{"compound": "Ni2FeTi", "space_group": "No. 139", "method": "r2SCAN meta-GGA", "remark": "doubtful", "unit-cell volume [Å³]": 95.15, "number of formula units Z": 2}
{"compound": "Hf2Zr2CN3", "space_group": "P3m1", "method": "r2SCAN meta-GGA", "unit-cell volume (Z = 1) [Å³]": 96.36}
{"compound": "NiYP", "space_group": "No. 109", "method": "r2SCAN meta-GGA", "unit-cell volume [Å³]": 201.8, "number of formula units Z": 4, "volume per atom [Å³]": 16.82}
{"compound": "Ga2Sn2O3", "space_group": "C2/m", "method": "r2SCAN+rVV10", "unit-cell volume [Å³]": 2149, "number of formula units Z": 20}
{"compound": "Ga5InAu2Sr2", "space_group": "No. 5", "method": "BLYP", "unit-cell volume [Å³]": 494.9, "number of atoms in the cell": 20}
{"compound": "Al4NP2As", "space_group": "No. 156", "method": "r2SCAN meta-GGA", "unit-cell volume (16 atoms) [Å³]": 292.9}
{"compound": "VWS4", "space_group": "No. 187", "method": "PBE+D3(BJ)", "unit-cell volume [Å³]": 101.5, "number of formula units Z": 1}
{"compound": "NbCsB2O6", "space_group": "No. 31", "method": "vdW-DF3-opt2", "unit-cell volume [Å³]": 292.0, "number of atoms in the cell": 20}
{"compound": "SnGa6AgCa2", "space_group": "No. 115", "method": "r2SCAN meta-GGA", "unit-cell volume (10 atoms) [Å³]": 207.9}
{"compound": "Mn2RbAsTe", "space_group": "No. 107", "method": "r2SCAN+rVV10", "unit-cell volume (10 atoms) [Å³]": 270.6, "volume per atom [Å³]": 27.06}
{"compound": "ZrPbO4", "space_group": "No. 88", "method": "r2SCAN meta-GGA", "unit-cell volume [Å³]": 292.1, "number of atoms in the cell": 24}
{"compound": "orthorhombic CdCu2GeS4", "method": "r2SCAN meta-GGA", "unit-cell volume [Å³]": 316.6, "number of atoms in the cell": 16}
{"compound": "GaCo3Pr3", "space_group": "No. 63", "method": "GGA-PBEsol", "unit-cell volume (28 atoms) [Å³]": 552.7}
{"compound": "TbRbSe2", "space_group": "No. 166", "method": "GGA-PBE", "unit-cell volume (hexagonal axes) [Å³]": 376.7, "number of formula units Z": 3, "volume per atom [Å³]": 31.39}
{"compound": "GaCo4", "space_group": "No. 87", "method": "MACE-MPA-0 (machine-learned potential)", "unit-cell volume [Å³]": 114.6, "number of formula units Z": 2}
{"compound": "AlGa3N2Sb2", "space_group": "Cm", "method": "GGA-PBEsol", "unit-cell volume [Å³]": 287.5, "number of formula units Z": 2}
{"compound": "La5Sb3", "space_group": "No. 193", "method": "PET-MAD-S 1.6 (machine-learned potential)", "unit-cell volume (Z = 2) [Å³]": 531.1}
{"compound": "VAgRb2Se4", "space_group": "No. 70", "method": "r2SCAN+rVV10", "unit-cell volume [Å³]": 1928, "number of atoms in the cell": 64}
{"compound": "SiSe2", "space_group": "P21/c", "method": "MACE-MPA-0+D3(BJ) (machine-learned potential)", "unit-cell volume [Å³]": 320.8, "number of formula units Z": 4}
{"compound": "In2HgS4", "space_group": "No. 82", "method": "PET-OMat-S (machine-learned potential)", "unit-cell volume [Å³]": 380.1, "number of atoms in the cell": 14}
{"compound": "CoCrCl6", "space_group": "R-3", "method": "SOGGA11", "unit-cell volume (hexagonal axes, 24 atoms) [Å³]": 579.8, "volume per atom [Å³]": 24.16}
{"compound": "Pb2SnS3", "space_group": "P-3m1", "method": "GGA-PBEsol", "unit-cell volume (6 atoms) [Å³]": 150.2}
{"compound": "AlGaSb2", "space_group": "No. 160", "method": "PET-OMAD-S+D3(BJ) (machine-learned potential)", "unit-cell volume (hexagonal axes) [Å³]": 334.3, "number of formula units Z": 3}
{"compound": "PtZn2O4", "space_group": "No. 65", "method": "OFR2", "unit-cell volume (Z = 2) [Å³]": 159.6}
{"compound": "ZnMgBaSe3", "space_group": "No. 63", "method": "PET-OMat-S (machine-learned potential)", "unit-cell volume [Å³]": 622.4, "number of atoms in the cell": 24}
{"compound": "PtFeBaP2", "space_group": "No. 22", "method": "GGA-PBEsol", "unit-cell volume [Å³]": 379.5, "number of atoms in the cell": 20, "volume per atom [Å³]": 18.98}
{"compound": "PbCaSrBr6", "space_group": "No. 102", "method": "r2SCAN+rVV10", "unit-cell volume (18 atoms) [Å³]": 654.5, "volume per atom [Å³]": 36.36}
{"compound": "PdAuNi2Sn8", "space_group": "I4/mmm", "method": "r2SCAN meta-GGA", "unit-cell volume (24 atoms) [Å³]": 527.8}
{"compound": "RhKCs2F6", "space_group": "No. 225", "method": "GGA-PBEsol", "unit-cell volume [Å³]": 732.5, "number of formula units Z": 4, "volume per atom [Å³]": 18.31}
{"compound": "SrSiN2", "space_group": "No. 122", "method": "DFT-LDA", "unit-cell volume [Å³]": 202.0, "number of atoms in the cell": 16}
{"compound": "Tl2Pb2O3", "space_group": "I213", "method": "rev-vdW-DF2", "unit-cell volume [Å³]": 688.2, "number of formula units Z": 4}
{"compound": "Sr4FeSnO8", "space_group": "P4/mmm", "method": "r2SCAN+U", "unit-cell volume [Å³]": 197.1, "number of atoms in the cell": 14, "volume per atom [Å³]": 14.08}